DFT results

| Crystal | Symmetry | Functional | Plasma frequency [eV] | Rms Fermi velocity [×10⁵ m/s] | Resistivity times mean free path [×10⁻¹⁶ Ω m²] | Lowest plasma frequency [eV] | Highest plasma frequency [eV] | Resistivity times mean free path along best axis [×10⁻¹⁶ Ω m²] |
|---|---|---|---|---|---|---|---|---|
| Ba₂AgZn₃Ge₄ | P4̄m2 | r²SCAN | 3.80 | 6.60 | 23.9 | 3.07 | 4.12 | 20.3 |
| LaMg₂In₂ | P4/nmm | r²SCAN | 3.71 | 6.27 | 24.6 | 2.29 | 4.24 | 19.5 |
| Zr₃NbC₄ | R3̄m | r²SCAN | 4.09 | 5.62 | 17.2 | 3.84 | 4.21 | 16.3 |
| Y₄Rh₃Cu | P4/mmm | r²SCAN | 4.73 | 5.26 | 12.7 | 4.70 | 4.80 | 12.3 |
| ScNi2Cu | P4/mmm | r²SCAN | 2.81 | 3.44 | 32.1 | 2.75 | 2.84 | 27.0 |
| chromium(III) selenide | P1̄ | r²SCAN | 1.01 | 2.28 | 118 | 0.72 | 1.28 | 78.5 |
| Ba₂AgTl₃ | Cm | r²SCAN | 2.44 | 3.54 | 31.8 | 1.98 | 2.91 | 24.5 |
| CeRuAl | Pnma | r²SCAN | 1.29 | 1.18 | 38.2 | 1.02 | 1.47 | 29.8 |
| Rh₆Zn₅Sb | Immm | r²SCAN | 5.13 | 6.82 | 13.6 | 4.77 | 5.34 | 12.7 |
| LiAm₂O₃ | Immm | r²SCAN | 1.23 | 1.08 | 39.1 | 0.79 | 1.53 | 27.5 |
| BaPd₆As₂ | P4/mmm | r²SCAN | 3.30 | 3.49 | 17.1 | 2.72 | 3.55 | 14.3 |
| YMoN₂ | Pnma | r²SCAN | 1.93 | 4.87 | 68.1 | 1.65 | 2.34 | 48.5 |
| SrPd₂In₃ | Cmcm | r²SCAN | 4.37 | 6.33 | 17.4 | 3.52 | 4.81 | 14.7 |
| LaNi₂In | Pmma | r²SCAN | 3.54 | 4.28 | 18.1 | 3.19 | 3.78 | 16.3 |
| HoFe₄Al₈ | I4/mmm | r²SCAN | 3.96 | 4.36 | 15.4 | 3.03 | 4.36 | 12.8 |
| Mg₂PtCu | I4̄m2 | r²SCAN | 7.22 | 9.56 | 9.26 | 6.97 | 7.69 | 7.64 |